compound	symmetry	method	net moment [μB/formula unit]
LuCuTe$_2$	P3m1, trigonal	r2SCANh	0.00